First-principles data

Calculations on palladium (space group Fm-3m, #225) (biaxially strained by +2.25% in the (001) plane, cell otherwise fixed) with PBE yield a product of resistivity and electron mean free path in the ab plane of 4.211 10⁻¹⁶ Ω m² and a ρλ along the c-axis of 4.304 10⁻¹⁶ Ω m².
With r2SCAN+U, we obtain for Bi2CoO6 (space group P42/mnm, #136) a net spin moment of 0.00 μ_B/atom.
Calculations on Sr5Mn2BiO10 (space group I4/mmm) with PBE+U yield a volume of 14.6 Å^3/atom.
With PBEsol, we obtain for periclase (magnesia) (under 1.5 GPa) an a-axis length of 4.203 angstrom, a density of 3.605 g/cm^3, a mean NN distance of 2.102 angstrom, a d_min(O–first shell) of 2.102 angstrom, a maximum distance from O to its first-shell neighbors of 2.102 angstrom and a dilatation ΔV/V of -0.931 %. In the lab, MgO (periclase, Fm-3m) at ambient pressure shows a density of 3.6 g/cm³ (specific gravity). In the lab, MgO (rock salt, Fm-3m) at ambient pressure shows a = 4.216 Å (powder, 298 K, X-ray diffraction).